Computed values

r2SCAN meta-GGA run on LiVCoAl (F-43m, no. 216) finished: theoretical min. direct gap = 1.00 eV
r2SCAN meta-GGA run on Ag5Ga (C2/m, no. 12) finished: unscreened Drude plasma energy = 7.72 eV, minimum principal-axis bare plasma energy ħω_p,min = 7.48 eV, Q_LSP (−ε′/ε″) at 633 nm = 2.0, fraction of incident sunlight absorbed by an opaque specimen = 18 %, T_vis of a 10 nm film = 36 %, spectral extent of optical hyperbolicity = 0.00 eV
r2SCAN+rVV10 run on SrAg2SnSeS3 (P1, no. 1), at T = 300 K finished: median mean free path of heat-carrying phonons = 8.4 nm, thermal-conductivity-weighted median phonon group velocity = 1.5 km s⁻¹, thermal-conductivity-weighted median phonon lifetime = 5.2 ps
DFT (PBEsol) run on (10-10)-oriented Ru2Ir surface (P-3m1, no. 164), 9.4 Å thick film finished: work function φ = 5.13 eV